DFT results

Q: What does HSE give for monoclinic MgHg$_{2}$S$_{3}$ (space group Cm, no. 8)?
A: The volume of the unit cell (12 atoms) is 297.4 Å³ and the volume per atom is 24.79 Å³.

Task: estimate the r2SCAN+rVV10 result for rhombohedral Ca$_{3}$GeTe$_{4}$ (space group R3m, no. 160).
Answer: cell volume (hexagonal axes) 755.8 Å³, number of atoms in the cell 24 and volume per atom 31.49 Å³

Q: What does MACE-MPA-0 (machine-learned potential) give for monoclinic Ba$_{3}$SiSe$_{3}$SO (space group Cm, no. 8)?
A: The unit cell volume (Z = 2) is 548.7 Å³.

Task: estimate the r²SCAN result for SrAg2GeP (space group I4mm).
Answer: conventional cell volume 208.1 Å³ and number of formula units Z 2

Task: estimate the GGA-PBE result for hexagonal NdMn$_{6}$Ge$_{6}$ (space group P6/mmm, no. 191).
Answer: unit cell volume 191.4 Å³, number of formula units Z 1 and volume per atom 14.72 Å³

Task: estimate the r²SCAN result for orthorhombic Ce$_{4}$B$_{2}$Cl$_{5}$ (space group Immm, no. 71).
Answer: unit cell volume 562.5 Å³, number of atoms in the cell 22 and volume per atom 25.57 Å³

Q: What does rigid-ion Morse (force field) give for rhombohedral Ba$_{3}$NiO$_{4}$ (space group R$\bar{3}$c, no. 167)?
A: The cell volume (hexagonal axes) is 909.2 Å³, the number of formula units Z is 6 and the volume per atom is 18.94 Å³.

Q: What does SCAN+rVV10 give for MoCl3 (space group Pm-3m)?
A: The unit cell volume is 107.2 Å³, the number of formula units Z is 1 and the volume per atom is 26.81 Å³.

Task: estimate the r2SCAN+D3(BJ)+SOC result for monoclinic C$_{7}$H$_{8}$Se (space group P2$_{1}$, no. 4).
Answer: conventional cell volume (Z = 2) 338.8 Å³

Q: What does GGA-PBEsol give for orthorhombic BaCu$_{3}$InS$_{4}$ (space group Ama2, no. 40)?
A: The unit cell volume (Z = 4) is 736.9 Å³.

Task: estimate the r2SCAN+rVV10 result for tetragonal ZnTe (space group P4/nmm, no. 129).
Answer: unit cell volume (Z = 2) 110.2 Å³

Task: estimate the r2SCAN+rVV10 result for PdTeI2 (space group P-1).
Answer: cell volume V 250.2 Å³, number of atoms in the cell 8 and volume per atom 31.28 Å³

Task: estimate the r²SCAN result for orthorhombic BaYGe$_{2}$ (space group Cmcm, no. 63).
Answer: cell volume (Z = 4) 448.3 Å³

Q: What does GGA-PBEsol give for tetragonal Sc$_{3}$BC$_{3}$ (space group P4/mmm, no. 123)?
A: The cell volume V is 83.73 Å³, the number of atoms in the cell is 7 and the volume per atom is 11.96 Å³.

Q: What does r²SCAN give for Zr3NbN4 (space group Cmmm)?
A: The cell volume V (16 atoms) is 187.4 Å³ and the volume per atom is 11.71 Å³.

Q: What does GGA-PBEsol give for monoclinic Li$_{4}$InVO$_{6}$ (space group Cm, no. 8)?
A: The conventional cell volume is 277.4 Å³, the number of formula units Z is 2 and the volume per atom is 11.56 Å³.

Q: What does GGA-PBE give for Be4SeS3 (space group P-43m)?
A: The unit cell volume is 122.0 Å³ and the number of formula units Z is 1.

Q: What does r²SCAN give for Zr3Te2 (space group I4/mmm)?
A: The conventional cell volume (10 atoms) is 265.8 Å³.

Task: estimate the r²SCAN result for Ca2Au3Al2 (space group Cmcm).
Answer: volume of the unit cell (Z = 4) 597.2 Å³ and volume per atom 21.33 Å³

Task: estimate the rMS-RPBEl result for trigonal BaPb$_{2}$Te$_{3}$ (space group P$\bar{3}$m1, no. 164).
Answer: unit cell volume (6 atoms) 229.0 Å³

Q: What does PET-OMAD-S (machine-learned potential) give for orthorhombic InBPSb (space group Pmmm, no. 47)?
A: The cell volume (Z = 1) is 75.59 Å³.

Task: estimate the GGA-PBE result for trigonal Ti$_{2}$NiCN$_{2}$ (space group P3m1, no. 156).
Answer: volume of the conventional unit cell (6 atoms) 62.70 Å³ and volume per atom 10.45 Å³

Q: What does MACE-MPA-0 (machine-learned potential) give for tetragonal AgCo$_{2}$AlTe$_{4}$ (space group I$\bar{4}$2m, no. 121) (remark: not the ground state)?
A: The unit cell volume (Z = 2) is 444.9 Å³.

Q: What does PBE+D3(BJ) give for hexagonal ZrS$_{2}$ (space group P6$_{3}$mc, no. 186)?
A: The unit cell volume is 132.8 Å³ and the number of atoms in the cell is 6.

Q: What does r²SCAN give for tetragonal VMn$_{4}$H$_{5}$ (space group I4/m, no. 87)?
A: The volume of the unit cell (20 atoms) is 151.6 Å³.

Q: What does MACE-MPA-0+D3(BJ) (machine-learned potential) give for rhombohedral Y$_{2}$Te$_{2}$S (space group R$\bar{3}$m, no. 166)?
A: The volume of the unit cell (hexagonal axes) is 440.3 Å³ and the number of atoms in the cell is 15.

Q: What does MACE-MPA-0+D3(BJ) (machine-learned potential) give for RbZnP (space group P-6m2)?
A: The unit cell volume is 78.09 Å³ and the number of atoms in the cell is 3.

Task: estimate the HSE result for orthorhombic ordered Ga$_{0.4}$Al$_{0.6}$As$_{0.8}$Sb$_{0.2}$ (space group Imm2, no. 44).
Answer: conventional cell volume (20 atoms) 482.2 Å³

Q: What does HSE06+D3(BJ) give for monoclinic SiGe$_{5}$P$_{6}$ (space group Cm, no. 8)?
A: The cell volume (Z = 2) is 489.0 Å³ and the volume per atom is 20.37 Å³.

Q: What does r²SCAN give for trigonal NaVTeO$_{6}$ (space group P$\bar{3}$1c, no. 163)?
A: The conventional cell volume is 227.9 Å³ and the number of formula units Z is 2.

Q: What does r2SCAN+rVV10 give for orthorhombic La$_{3}$NbS$_{5}$ (space group Pnma, no. 62)?
A: The volume of the unit cell (36 atoms) is 792.7 Å³.

Q: What does r2SCAN+D4 give for rhombohedral Sb$_{2}$Te$_{2}$S (space group R$\bar{3}$m, no. 166)?
A: The unit cell volume (hexagonal axes, Z = 3) is 453.2 Å³ and the volume per atom is 30.21 Å³.